Simulation summary

compound	symmetry	theory	Néel temperature by linear response [K]
monoclinic Bi3WO7	C2	r²SCAN linear response, Monte Carlo	42